formula	symmetry	theory	result
tetragonal Ti$_3$RuPd$_4$	P4/mmm, #123	r²SCAN	colour CIELAB (L*) 77; colour CIELAB (a*) 2; colour CIELAB (b*) -3; colour CIELAB (C*) 4
orthorhombic V$_4$AlSn	Cmmm, #65	r²SCAN	colour CIELAB (L*) 78; colour CIELAB (a*) -1; colour CIELAB (b*) 0.00; colour CIELAB (C*) 1
orthorhombic Ca$_7$Sn$_3$O$_2$	Cmmm, #65	r²SCAN	colour CIELAB (L*) 69; colour CIELAB (a*) 1; colour CIELAB (b*) 2; colour CIELAB (C*) 2
cubic Y$_4$CuGa$_{12}$	Im$\bar{3}$m, #229	r²SCAN	colour CIELAB (L*) 87; colour CIELAB (a*) 0.00; colour CIELAB (b*) 1; colour CIELAB (C*) 1
monoclinic Cu$_3$Se$_4$	C2/m, #12	r²SCAN	colour CIELAB (L*) 76; colour CIELAB (a*) 3; colour CIELAB (b*) 19; colour CIELAB (C*) 19
cubic LaAgAuIn	F$\bar{4}$3m, #216	r²SCAN	colour CIELAB (L*) 82; colour CIELAB (a*) -1; colour CIELAB (b*) 29; colour CIELAB (C*) 29
orthorhombic Sr$_6$Ag$_5$In	Immm, #71	r²SCAN	colour CIELAB (L*) 69; colour CIELAB (a*) 1; colour CIELAB (b*) -9; colour CIELAB (C*) 9
YbNi2Si2	I4/mmm	r²SCAN	colour CIELAB (L*) 74; colour CIELAB (b*) 14; colour CIELAB (C*) 14
orthorhombic Ca$_2$Ag$_5$Al$_5$	Amm2, #38	r²SCAN	colour CIELAB (L*) 82; colour CIELAB (a*) 0.00; colour CIELAB (b*) -1; colour CIELAB (C*) 1
monoclinic Ba$_2$Pt$_6$ZnGe	C2/m, #12	r²SCAN	colour CIELAB (L*) 77; colour CIELAB (a*) 0.00; colour CIELAB (b*) -1; colour CIELAB (C*) 1
tetragonal YAgIn$_3$	I4mm, #107	r²SCAN	colour CIELAB (L*) 83; colour CIELAB (a*) -1; colour CIELAB (b*) -1; colour CIELAB (C*) 1
Ca2Ir3ZnGe4	P-4m2	r²SCAN	colour CIELAB (L*) 78; colour CIELAB (a*) 9; colour CIELAB (b*) 8; colour CIELAB (C*) 12
cubic BaFeO$_3$	-	r2SCAN+U	colour CIELAB (L*) 57; colour CIELAB (a*) 11; colour CIELAB (b*) -16; colour CIELAB (C*) 19
Mo	Im-3m	r²SCAN	colour CIELAB (L*) 82; colour CIELAB (a*) -1; colour CIELAB (b*) 0.00; colour CIELAB (C*) 1
tetragonal Sr$_2$Ag$_4$SnSb$_3$	P$\bar{4}$m2, #115	r2SCAN+rVV10	colour CIELAB (L*) 67; colour CIELAB (a*) 5; colour CIELAB (b*) -6; colour CIELAB (C*) 8
cubic TiW	Fd$\bar{3}$m, #227	r²SCAN	colour CIELAB (L*) 76; colour CIELAB (a*) 2; colour CIELAB (b*) 3; colour CIELAB (C*) 3
orthorhombic Ni$_6$Zn$_5$Sn	Cmmm, #65	r²SCAN	colour CIELAB (L*) 77; colour CIELAB (a*) 3; colour CIELAB (b*) 16; colour CIELAB (C*) 17
rhombohedral Y$_2$Zn$_2$Te	R$\bar{3}$m, #166	r²SCAN	colour CIELAB (L*) 62; colour CIELAB (a*) 7; colour CIELAB (b*) -3; colour CIELAB (C*) 7
EuRh2P2	I4/mmm	r²SCAN	colour CIELAB (L*) 75; colour CIELAB (a*) 2; colour CIELAB (b*) 3; colour CIELAB (C*) 3
tetragonal Tl$_4$PoSe$_5$	I4/m, #87	r2SCAN+rVV10	colour CIELAB (L*) 84; colour CIELAB (a*) -2; colour CIELAB (b*) 6; colour CIELAB (C*) 7
A15 Mo3Ge	Pm-3n	r²SCAN	colour CIELAB (L*) 81; colour CIELAB (a*) -1; colour CIELAB (b*) -2; colour CIELAB (C*) 2
BaMgAg2Ga	Imm2	r²SCAN	colour CIELAB (L*) 82; colour CIELAB (a*) 3; colour CIELAB (b*) 3; colour CIELAB (C*) 4
rhombohedral HfZrGe$_2$	R$\bar{3}$m, #166	r²SCAN	colour CIELAB (L*) 76; colour CIELAB (a*) 0.00; colour CIELAB (b*) 4; colour CIELAB (C*) 4
AuFeNNi₂	P4/mmm, No. 123	r²SCAN	colour CIELAB (L*) 74; colour CIELAB (a*) 2; colour CIELAB (b*) 2; colour CIELAB (C*) 3
hexagonal Nb$_4$AlSnC$_2$	P$\bar{6}$m2, #187	r²SCAN	colour CIELAB (L*) 74; colour CIELAB (a*) 0.00; colour CIELAB (b*) -2; colour CIELAB (C*) 2
trigonal Ba$_3$Cu$_2$Zn$_2$As$_4$	P$\bar{3}$m1, #164	r2SCAN+rVV10	colour CIELAB (L*) 71; colour CIELAB (a*) -1; colour CIELAB (b*) 6; colour CIELAB (C*) 7
YRu2Ga2B	P4/mmm	r²SCAN	colour CIELAB (L*) 71; colour CIELAB (a*) 2; colour CIELAB (b*) 5; colour CIELAB (C*) 5
tetragonal Mg$_2$Rh$_2$P	P4/mbm, #127	r²SCAN	colour CIELAB (L*) 75; colour CIELAB (a*) 1; colour CIELAB (b*) 4; colour CIELAB (C*) 4
LaY2Mg3Ir2Pd	Amm2	r²SCAN	colour CIELAB (L*) 79; colour CIELAB (a*) 2; colour CIELAB (b*) -1; colour CIELAB (C*) 2
orthorhombic La$_2$AgZn	Pmm2, #25	r²SCAN	colour CIELAB (L*) 82; colour CIELAB (a*) -2; colour CIELAB (b*) 5; colour CIELAB (C*) 5
orthorhombic Y$_2$Al$_3$	Cmce, #64	r²SCAN	colour CIELAB (L*) 77; colour CIELAB (a*) 3; colour CIELAB (b*) 1; colour CIELAB (C*) 3
monoclinic SrLaN$_4$	C2, #5	r²SCAN	colour CIELAB (L*) 79; colour CIELAB (a*) 3; colour CIELAB (b*) 22; colour CIELAB (C*) 22